We ran HSE12 on hexagonal ordered Zr₂In₀.₅Al₀.₅ [P-6m2, hexagonal] and found that its lowest optical phonon frequency at Γ (imaginary shown as negative) is 88.40 cm⁻¹.

We ran PET-MAD-S 1.6 (machine-learned potential) on trigonal C5 Si2 Ta2 Ti1 [P3m1, trigonal] and found that its lowest optical phonon frequency at Γ (imaginary shown as negative) is 76.81 cm⁻¹.

When tetragonal ZnGa₂Te₄ (zinc gallium telluride) [P-42m, tetragonal] is calculated with MACE-MPA-0 (machine-learned potential), the lowest optical phonon frequency at Γ (imaginary shown as negative) is 51.90 cm⁻¹.

We ran HSE on tetragonal TiGe₂ (titanium digermanide) [I4/mmm, tetragonal] and found that its lowest optical phonon frequency at Γ (imaginary shown as negative) is 121.5 cm⁻¹.

When BaMgZnAl [F-43m] (at 1.5 GPa) is calculated with GGA-PBEsol, the lowest optical phonon frequency at Γ (imaginary shown as negative) is 98.43 cm⁻¹.

We ran EAM (force field) on monoclinic Au1 Cu2 Pd1 Pt1 [Cm, monoclinic] (at 10 GPa) and found that its lowest optical phonon frequency at Γ (imaginary shown as negative) is 100.3 cm⁻¹.

When orthorhombic Mn3 Nb1 Ru3 Ta2 Ti3 [Cmm2, orthorhombic] is calculated with HSE, the lowest optical phonon frequency at Γ (imaginary shown as negative) is 124.2 cm⁻¹.

We ran GGA-PBEsol on hexagonal Mn₂N (dimanganese nitride) [P6₃/mmc, hexagonal] (at 6 GPa) and found that its lowest optical phonon frequency at Γ (imaginary shown as negative) is 171.9 cm⁻¹.

When K2NiF4-type Rb₂MgF₄ ([100] axis strained uniaxially by +2%) is calculated with MACE-MPA-0 (machine-learned potential), the lowest optical phonon frequency at Γ (imaginary shown as negative) is 74.35 cm⁻¹.

We ran r²SCAN on cubic Cr1 Mo1 [Fd-3m, cubic] and found that its lowest optical phonon frequency at Γ (imaginary shown as negative) is 190.3 cm⁻¹.

When SnPAsO6 [P312] is calculated with r²SCAN, the lowest optical phonon frequency at Γ (imaginary shown as negative) is -41.14 cm⁻¹.

We ran GGA-PBEsol on tetragonal Mg₃BN₃ (magnesium boronitride) [P4/mmm, tetragonal] (initial space group P4/mmm) and found that its lowest optical phonon frequency at Γ (imaginary shown as negative) is 144.8 cm⁻¹, its average κL at room temperature is 15.84 W/(m·K), its lattice thermal conductivity perpendicular to the c axis at room temperature is 18.28 W/(m·K) and its mean κ_lat of the monoisotopic crystal at room temperature is 16.31 W/(m·K).